DFT results

We ran r²SCAN on AlGa4Co in I4/mcm and found that its ΔSC is 0.51 meV, its relative spread of the superconducting gap is 55 %, its London penetration length is 87 nm, its SC coherence length (ξ) is 90 nm, its electronic heat capacity coefficient renormalised by electron-phonon coupling is 8.8 mJ/(K² mol of formula units) and its D(EF) including both spins is 0.37 per eV per atom. We ran r²SCAN on TiHfN2 in I41/amd and found that its ΔSC is 2.5 meV, its relative spread of the superconducting gap is 40 %, its London penetration length is 38 nm, its SC coherence length (ξ) is 32 nm, its electronic heat capacity coefficient renormalised by electron-phonon coupling is 7.1 mJ/(K² mol of formula units) and its D(EF) including both spins is 0.38 per eV per atom.